Simulation summary

r²SCAN predicts that Fe3 Ir3 Rh2 (space group Pmmm) has a K_0 of 255 GPa. r²SCAN predicts that Co1 Cr3 Ta2 (space group R3̄m) has a K_0 of 237 GPa. r²SCAN+U gives Co2 F8 Sb1 Sr1 (space group P1̄) a K_0 of 59 GPa. PBEsol gives Ag1 In1 Sn1 Ta1 (space group Pmmm) a K_0 of 118 GPa.